When C49 titanium digermanide(131) (TiGe termination above 2 Ge) is calculated with r2SCAN meta-GGA, the workfunction is 4.47 eV.